Computed values

## MgSn3 [#194]
r²SCAN results
5s-projected local density of states at the Fermi level per eV per tin atom: 0.092
5p-projected local density of states at the Fermi level per eV per tin atom: 0.45